1. Ni2Pt (P-3m1): EAM (force field) unit cell volume 36.11 Å³, number of formula units Z 1
2. Sr2CN2F2 (P-3m1): DFT-HSE06 unit cell volume 118.4 Å³, number of atoms in the cell 7
3. Mg2Ga2SeS4 (P-3m1): r2SCAN+rVV10 unit cell volume 185.3 Å³, number of atoms in the cell 9
4. GeBi3InTe7 (P3m1): rev-vdW-DF2 unit-cell volume 392.0 Å³, number of formula units Z 1